Calculated properties

Crystal, Symmetry, Method, Cell volume [Å³], Number of formula units Z, Volume per atom [Å³]
In3GaAlSb5, Cm, DFT-PBE, 676.3, 2, 33.81